DFT results

| Formula | Space group | System | Method | Remark | Result |
|---|---|---|---|---|---|
| AuI | P4₂/ncm, no. 138 | n-type carriers | HSE06 + spin-orbit coupling | - | maximum power factor divided by relaxation time at 300 K 18 ×10¹⁰ W/(m K² s); maximum power factor divided by relaxation time at 600 K 48 ×10¹⁰ W/(m K² s); maximum power factor divided by relaxation time at 900 K 75 ×10¹⁰ W/(m K² s) |
| Li₅AlS₄ | P2₁/m, no. 11 | n-type carriers | HSE06 + spin-orbit coupling | - | maximum power factor divided by relaxation time at 300 K 8.3 ×10¹⁰ W/(m K² s); maximum power factor divided by relaxation time at 600 K 23 ×10¹⁰ W/(m K² s); maximum power factor divided by relaxation time at 900 K 41 ×10¹⁰ W/(m K² s) |
| rhombohedral AgBiSe2 | R-3m | electrons | HSE06 + spin-orbit coupling | - | largest ratio of power factor to scattering time at 300 K with a thermopower of at least 100 μV/K in magnitude 4.8 ×10¹⁰ W/(m K² s); largest ratio of power factor to scattering time at 600 K with a thermopower of at least 100 μV/K in magnitude 14 ×10¹⁰ W/(m K² s); largest ratio of power factor to scattering time at 900 K with a thermopower of at least 100 μV/K in magnitude 38 ×10¹⁰ W/(m K² s) |
| GaSiTe | R3̄m, no. 166 | n-type carriers | HSE06 + spin-orbit coupling | - | largest ratio of power factor to scattering time at 300 K with a thermopower of at least 100 μV/K in magnitude 13 ×10¹⁰ W/(m K² s); largest ratio of power factor to scattering time at 600 K with a thermopower of at least 100 μV/K in magnitude 43 ×10¹⁰ W/(m K² s) |
| M-type LuTaO4 | C2/c | holes | r2SCAN + spin-orbit coupling | - | maximum power factor divided by relaxation time at 300 K 8.9 ×10¹⁰ W/(m K² s); maximum power factor divided by relaxation time at 600 K 20 ×10¹⁰ W/(m K² s); maximum power factor divided by relaxation time at 900 K 23 ×10¹⁰ W/(m K² s) |
| BaSbF5 | Pbcm | electrons | HSE06 + spin-orbit coupling | - | maximum power factor divided by relaxation time at 300 K 9.5 ×10¹⁰ W/(m K² s); maximum power factor divided by relaxation time at 600 K 25 ×10¹⁰ W/(m K² s); maximum power factor divided by relaxation time at 900 K 35 ×10¹⁰ W/(m K² s) |
| SbAsS₃ | Pnma, no. 62 | positive charge carriers (holes) | HSE06 + spin-orbit coupling | - | maximum power factor divided by relaxation time at 300 K 16 ×10¹⁰ W/(m K² s); maximum power factor divided by relaxation time at 600 K 30 ×10¹⁰ W/(m K² s); maximum power factor divided by relaxation time at 900 K 39 ×10¹⁰ W/(m K² s) |
| In₅SnSb₃Te | P1, no. 1 | n-type carriers | HSE06 + spin-orbit coupling | - | largest ratio of power factor to scattering time at 600 K with a thermopower of at least 100 μV/K in magnitude 1.1 ×10¹⁰ W/(m K² s) |
| MoO3 | P4/nmm | holes | r2SCAN + spin-orbit coupling | The undoped crystal's own electrons and holes change the coefficient by 10 μV/K or more up to 10²⁰ per cm³ at 300 K, up to 10²⁰ at 600 K and up to 10²¹ at 900 K, and the second set's often at heavier doping and lower temperature too. Those values, of which some even have their sign reversed, hang on the gap, and on giving electrons and holes the same relaxation time. r2SCAN usually makes a gap too narrow. HSE06 gives these bands a gap of 0.82 eV | maximum power factor divided by relaxation time at 300 K 14 ×10¹⁰ W/(m K² s); maximum power factor divided by relaxation time at 600 K 25 ×10¹⁰ W/(m K² s); maximum power factor divided by relaxation time at 900 K 29 ×10¹⁰ W/(m K² s) |
| BeGeAsP | I2₁2₁2₁, no. 24 | n-type carriers | r2SCAN + spin-orbit coupling | The undoped crystal's own electrons and holes change the coefficient by 10 μV/K or more up to 10¹⁸ per cm³ at 900 K, and the second set's often at heavier doping and lower temperature too. Those values hang on the gap, and on giving electrons and holes the same relaxation time. r2SCAN usually makes a gap too narrow. HSE06 gives these bands a gap of 1.32 eV | largest ratio of power factor to scattering time at 300 K with a thermopower of at least 100 μV/K in magnitude 5.3 ×10¹⁰ W/(m K² s); largest ratio of power factor to scattering time at 600 K with a thermopower of at least 100 μV/K in magnitude 22 ×10¹⁰ W/(m K² s) |
| Ba₃In₂P₄ | C2/c, no. 15 | positive charge carriers (holes) | HSE06 + spin-orbit coupling | - | maximum power factor divided by relaxation time at 300 K 3.6 ×10¹⁰ W/(m K² s); maximum power factor divided by relaxation time at 600 K 10 ×10¹⁰ W/(m K² s); maximum power factor divided by relaxation time at 900 K 19 ×10¹⁰ W/(m K² s) |
| MgCdTe2 | P3m1 | electrons | HSE06 + spin-orbit coupling | - | maximum power factor divided by relaxation time at 300 K 15 ×10¹⁰ W/(m K² s); maximum power factor divided by relaxation time at 600 K 37 ×10¹⁰ W/(m K² s); maximum power factor divided by relaxation time at 900 K 62 ×10¹⁰ W/(m K² s) |
| AgCu₂NbSe₄ | P4̄2m, no. 111 | n-type carriers | r2SCAN + spin-orbit coupling | - | maximum power factor divided by relaxation time at 300 K 10 ×10¹⁰ W/(m K² s); maximum power factor divided by relaxation time at 600 K 23 ×10¹⁰ W/(m K² s); maximum power factor divided by relaxation time at 900 K 31 ×10¹⁰ W/(m K² s) |
| hexagonal RhB | - | positive charge carriers (holes) | r2SCAN + spin-orbit coupling | The undoped crystal's own electrons and holes change the coefficient by 10 μV/K or more up to 10²¹ per cm³ at 300 K, up to 10²¹ at 600 K and up to 10²¹ at 900 K, and the second set's often at heavier doping and lower temperature too. Those values hang on the overlap, and on giving electrons and holes the same relaxation time. r2SCAN can close a real gap. HSE06 gives these bands no gap | maximum power factor divided by relaxation time at 300 K 0.017 ×10¹⁰ W/(m K² s); maximum power factor divided by relaxation time at 600 K 0.011 ×10¹⁰ W/(m K² s); maximum power factor divided by relaxation time at 900 K 0.00068 ×10¹⁰ W/(m K² s) |
| alpha-GaTe | - | n-type carriers | r2SCAN + spin-orbit coupling | - | largest ratio of power factor to scattering time at 600 K with a thermopower of at least 100 μV/K in magnitude 33 ×10¹⁰ W/(m K² s) |
| delta-Y₂Si₂O₇ | Pnma, no. 62 | positive charge carriers (holes) | r2SCAN + spin-orbit coupling | - | maximum power factor divided by relaxation time at 300 K 8.4 ×10¹⁰ W/(m K² s); maximum power factor divided by relaxation time at 600 K 12 ×10¹⁰ W/(m K² s); maximum power factor divided by relaxation time at 900 K 12 ×10¹⁰ W/(m K² s) |
| cubic double perovskite Ba₂MgWO₆ | - | n-type carriers | r2SCAN + spin-orbit coupling | - | maximum power factor divided by relaxation time at 300 K 18 ×10¹⁰ W/(m K² s); maximum power factor divided by relaxation time at 600 K 40 ×10¹⁰ W/(m K² s); maximum power factor divided by relaxation time at 900 K 49 ×10¹⁰ W/(m K² s) |
| YBO₃ | Cmcm, no. 63 | n-type carriers | HSE06 + spin-orbit coupling | - | maximum power factor divided by relaxation time at 300 K 11 ×10¹⁰ W/(m K² s); maximum power factor divided by relaxation time at 600 K 25 ×10¹⁰ W/(m K² s); maximum power factor divided by relaxation time at 900 K 38 ×10¹⁰ W/(m K² s) |
| BaSrF₄ | I4₁/amd, no. 141 | positive charge carriers (holes) | r2SCAN + spin-orbit coupling | The holes are so heavy that they may hop rather than move in bands, which the calculation assumes | maximum power factor divided by relaxation time at 300 K 20 ×10¹⁰ W/(m K² s); maximum power factor divided by relaxation time at 600 K 18 ×10¹⁰ W/(m K² s); maximum power factor divided by relaxation time at 900 K 17 ×10¹⁰ W/(m K² s) |
| SrIn₂P₂ | R3̄m, no. 166 | n-type carriers | HSE06 + spin-orbit coupling | - | largest ratio of power factor to scattering time at 300 K with a thermopower of at least 100 μV/K in magnitude 29 ×10¹⁰ W/(m K² s) |
| TaO(AsO₄) | P4/n, no. 85 | n-type carriers | HSE06 + spin-orbit coupling | - | maximum power factor divided by relaxation time at 300 K 6.5 ×10¹⁰ W/(m K² s); maximum power factor divided by relaxation time at 600 K 22 ×10¹⁰ W/(m K² s); maximum power factor divided by relaxation time at 900 K 40 ×10¹⁰ W/(m K² s) |
| Ba₂CaMoO₆ | Fm3̄m, no. 225 | n-type carriers | HSE06 + spin-orbit coupling | - | maximum power factor divided by relaxation time at 300 K 15 ×10¹⁰ W/(m K² s); maximum power factor divided by relaxation time at 600 K 40 ×10¹⁰ W/(m K² s); maximum power factor divided by relaxation time at 900 K 60 ×10¹⁰ W/(m K² s) |
| GaNb₃O₉ | Pmc2₁, no. 26 | positive charge carriers (holes) | r2SCAN + spin-orbit coupling | - | maximum power factor divided by relaxation time at 300 K 14 ×10¹⁰ W/(m K² s); maximum power factor divided by relaxation time at 600 K 20 ×10¹⁰ W/(m K² s); maximum power factor divided by relaxation time at 900 K 23 ×10¹⁰ W/(m K² s) |
| wurtzite ZnS | P6₃mc, no. 186 | n-type carriers | HSE06 + spin-orbit coupling | - | maximum power factor divided by relaxation time at 300 K 1.8 ×10¹⁰ W/(m K² s); maximum power factor divided by relaxation time at 600 K 5.1 ×10¹⁰ W/(m K² s); maximum power factor divided by relaxation time at 900 K 9.1 ×10¹⁰ W/(m K² s) |